Calculated properties

We ran r2SCAN+DMFT at 600 K with a fixed double counting on Zr2V3Fe in R-3m and found that its T_vis of a 10 nm metal film from DMFT is 16 %, its Eg from paramagnetic DMFT optics is 0.0 eV, its DMFT optical conductivity integrated up to 0.5 eV, normalized to the band-structure value is 93 %, its α_DMFT(λ = 5000 nm) is 29.3 per μm, its DMFT reflectance at 5000 nm is 86 % and its solar-weighted absorptance of a smooth, flat surface from dynamical mean-field theory is 34.2 %.
When Zr3Fe8Sn in R3m is calculated with r2SCAN+DMFT at 600 K with a fixed double counting, the T_vis of a 10 nm metal film from DMFT is 17 %, the Eg from paramagnetic DMFT optics is 0.0 eV, the DMFT optical conductivity integrated up to 0.5 eV, normalized to the band-structure value is 91 %, the α_DMFT(λ = 5000 nm) is 27.6 per μm, the DMFT reflectance at 5000 nm is 83 % and the solar-weighted absorptance of a smooth, flat surface from dynamical mean-field theory is 36.1 %.
We ran PBEsol+DMFT at 600 K with no U on the anions on BiCo2O6 in P-31m and found that its T_vis of a 10 nm metal film from DMFT is 46 %, its DMFT optical conductivity integrated up to 0.5 eV, normalized to the band-structure value is 81 %, its solar-weighted absorptance of a smooth, flat surface from dynamical mean-field theory is 59.1 %, its α_DMFT(λ = 5000 nm) is 19.8 per μm, its DMFT reflectance at 5000 nm is 79 % and its Eg from paramagnetic DMFT optics is 0.0 eV.
We ran r2SCAN+DMFT at 600 K with a fixed double counting on NbMnCo4 in F-43m and found that its T_vis of a 10 nm metal film from DMFT is 15 %, its Eg from paramagnetic DMFT optics is 0.0 eV, its DMFT optical conductivity integrated up to 0.5 eV, normalized to the band-structure value is 68 %, its α_DMFT(λ = 5000 nm) is 28.9 per μm, its DMFT reflectance at 5000 nm is 84 % and its solar-weighted absorptance of a smooth, flat surface from dynamical mean-field theory is 32.8 %.